1. Ga1 In3 N4 [Cm]: r2SCAN fixed-lattice dE_CBM/dT at 300 K -0.06 meV/K, fixed-lattice zero-point renormalisation of the conduction band edge -28 meV, fixed-lattice ΔE_CBM(300 K) -39 meV